[r2SCAN] WMoO6 in P4mm: volume of the unit cell = 112.5 Å³, number of formula units Z = 1
[optB88-vdW] Sn5STe4 in C2/m: unit-cell volume = 648.7 Å³, number of atoms in the cell = 20
[PBEsol] Hf2Cu3Ga in R-3m, No. 166: unit cell volume (hexagonal axes) = 266.6 Å³, number of formula units Z = 3
[PBEsol] CsRb3Hg4 in P1: cell volume (8 atoms) = 337.7 Å³, volume per atom = 42.22 Å³
[GFN1-xTB (tight binding)] Sn3Ge5 in P-43m: unit cell volume (8 atoms) = 216.8 Å³
[r2SCAN] PtAu in P-6m2, No. 187: unit cell volume = 32.86 Å³, number of formula units Z = 1
[PBEsol] cesium lead triiodide (CsPbI3) in I4/mcm, No. 140: unit cell volume = 941.1 Å³, number of atoms in the cell = 20
[r²SCAN+D3(BJ)] rock-salt SrTe in Fm-3m: unit cell volume = 296.5 Å³, number of formula units Z = 4, volume per atom = 37.06 Å³
[r²SCAN+rVV10] Ta3Rh5 in Cmmm, No. 65: unit-cell volume (Z = 2) = 240.9 Å³
[HSE06] Lu3Pd6AgAu2 in C2/m, No. 12: volume of the unit cell (Z = 2) = 417.2 Å³
[r2SCAN] Pb2InTaO6 in P4/mmm: conventional cell volume (Z = 1) = 138.8 Å³
[PBE] LuNiP in Pnma: volume of the unit cell (12 atoms) = 183.6 Å³
[r²SCAN+rVV10] HfTaSeTe3 in Pm: unit cell volume = 165.2 Å³, number of atoms in the cell = 6
[PET-MAD-S 1.6+D3(BJ) (machine-learned potential)] AgBiCl4 in C2/m: volume of the conventional unit cell (Z = 2) = 326.9 Å³
[PBEsol] FeIr4Rh3 in C2/m, No. 12: unit-cell volume (Z = 2) = 217.2 Å³
[PBEsol] wurtzite CdS in P63mc: cell volume (Z = 2) = 99.29 Å³, volume per atom = 24.82 Å³
[TPSS] MoAl5 in P6_322, No. 182: volume of the unit cell = 183.1 Å³, number of formula units Z = 2
[PET-OMat-S (machine-learned potential)] ordered Mg0.75Zn0.25S0.25Te0.75 in R3m, No. 160: cell volume V (hexagonal axes, 24 atoms) = 724.7 Å³
[WC] ReSSe in F-43m, No. 216: unit cell volume = 889.8 Å³, number of atoms in the cell = 48
[r²SCAN+rVV10] Sr2Sn2Bi in P4/mbm: unit cell volume = 330.6 Å³, number of formula units Z = 2
[r2SCAN] CuFeAlS4 in P4_122, No. 91: unit cell volume (Z = 4) = 464.2 Å³, volume per atom = 16.58 Å³
[PBE+D3] BiSbTe3 in P2/m: volume of the conventional unit cell (Z = 2) = 341.0 Å³
[PBE] barium cerate (BaCeO3) in R-3, No. 148: cell volume V (hexagonal axes) = 565.8 Å³, number of formula units Z = 6
[GAM] BaMgZn2Al2 in P-3m1, No. 164: volume of the unit cell = 136.8 Å³, number of formula units Z = 1, volume per atom = 22.80 Å³
[PBE] TiTaSi2 in Pmm2, No. 25: unit cell volume = 62.11 Å³, number of atoms in the cell = 4
[r2SCAN] L10 VRh: unit cell volume = 26.80 Å³, number of formula units Z = 1
[vdW-DF-cx] Li2MgZrSeS3 in Pm: volume of the unit cell (8 atoms) = 148.4 Å³, volume per atom = 18.55 Å³
[r²SCAN+U] Ti2NbO5 in Cc, No. 9: cell volume = 1072 Å³, number of atoms in the cell = 96, volume per atom = 11.17 Å³
[SCAN] RuAg in P-6m2: unit cell volume (2 atoms) = 30.68 Å³
[MACE-MPA-0 (machine-learned potential)] CoNi4Cu in Cm, No. 8: conventional cell volume (12 atoms) = 132.8 Å³
[r2SCAN] molybdenum trichloride (MoCl3) in R-3c, No. 167 (remark: not the ground state): cell volume V (hexagonal axes, Z = 6) = 545.5 Å³, volume per atom = 22.73 Å³
[r²SCAN+rVV10] ThHfBr8 in C2, No. 5: unit cell volume (Z = 2) = 651.6 Å³